Calculated properties

formula & symmetry & theory & remark & volume [Å³/atom] \\
\hline
ReTiMoS6 & P3m1 & HSE06+D3(BJ) & doubtful: the cell isn't fully relaxed & 16.9 \\
trigonal ZrSn$_2$S$_5$Se & P3m1 & rVV10 & - & 24.0 \\
rocksalt gallium(III) antimonide & - & HSE06 & - & 23.6 \\
NaPbIn2Br5 & Cmc21 & r²SCAN+rVV10 & - & 32.4 \\